Calculated properties

crystal & space group & theory & Fröhlich-model mass m* of valence-band holes [m₀] & Fröhlich effective mass for electrons [m₀] \\
\hline
CuGaSiSe4 & I-4 & r²SCAN & 0.75 & 0.23 \\
BeCdGe2As4 & I-4 & r²SCAN & 0.28 & 0.22 \\
Sc2GeTe4 & C2/m & r²SCAN & 0.65 & 0.37 \\
Te2SO7 & Pmn21 & r²SCAN & 2.3 & 1.6 \\